Calculated properties

We ran r²SCAN on Cu3Re4O12 (Im-3) and found that its volume is 11 Å³ per atom.